Calculated properties

crystal	space group	functional	vibrational entropy (50 K) [J/(mol K)]	vibrational entropy (100 K) [J/(mol K)]	vibrational entropy (200 K) [J/(mol K)]	vibrational entropy (298 K) [J/(mol K)]	vibrational entropy (600 K) [J/(mol K)]	vibrational entropy (1000 K) [J/(mol K)]
BaF10Se2	C2/c, No. 15	r2SCAN+rVV10	40	113	243	343	549	710
HO5PZn2	P-1, No. 2	r²SCAN	10.8	39.6	99.0	151.2	269.1	370.8
AlAs3In2	I-4m2, No. 119	r2SCAN+rVV10	28.8	75.6	153.0	206.4	306.6	382.2
olivine-type Mg2Se4Si	-	r²SCAN	23.8	75.6	162.4	224.0	340.2	427.7